[HSE06 hybrid DFT] Rb2KGaSb2 (Ibam): calculated band gap = 1.33 eV
[r2SCAN meta-GGA] Pd6SiAs2 (P-62m): bulk modulus = 165 GPa